Within r2SCAN+rVV10, Na₂TbDyTe₄ (sodium terbium dysprosium telluride) in No. 10 is found to have a formation enthalpy of -1.57 eV atom⁻¹.
Mg₂Nb₂O₇ (magnesium niobium oxide) in No. 12 was studied in optB86b-vdW (remark: doubtful: it includes the strain energy of another functional's geometry), where its formation enthalpy equals -2.92 eV atom⁻¹.
Hg₅SSeTe₃ in No. 160 was studied in PBEsol+D3 (remark: doubtful: it includes the strain energy of another functional's geometry), where its formation enthalpy equals -0.12 eV atom⁻¹.
Within LDA, Rb₂TiBr₄I₂ in No. 12 (remark: doubtful: it includes the strain energy of another functional's geometry) is found to have a formation enthalpy of -1.64 eV atom⁻¹.
Mg₂Sc₂Te₅ (magnesium scandium telluride) in No. 12 was studied in r2SCAN, where its formation enthalpy equals -1.25 eV atom⁻¹.
Within r2SCAN, Cr₅C₂ (chromium carbide) in No. 15 is found to have a formation enthalpy of 0.09 eV atom⁻¹.
Within r2SCAN+rVV10, C₁₇H₁₆O in No. 4 is found to have a formation enthalpy of 0.00 eV atom⁻¹.
Within r2SCAN, Sr4GaSi3 in Pmm2 is found to have a formation enthalpy of -0.54 eV atom⁻¹.